Computed values

## SrCa3O4 in Pm-3m
rigid-ion Morse (force field) results
volume of the conventional unit cell (8 atoms): 115.8 Å³
volume per atom: 14.47 Å³

## cubic Nb in Im-3m
GFN1-xTB (tight binding) results
cell volume (2 atoms): 38.10 Å³
volume per atom: 19.05 Å³